Computed values

When SmCr2Si2 in I4/mmm is calculated with r2SCAN, the shear modulus of elasticity is 71.4 GPa, the E-modulus is 173 GPa, the ν is 0.21, the calculated density is 5.89 g/cm^3, the bulk modulus B is 98.8 GPa and the universal anisotropy is 0.39.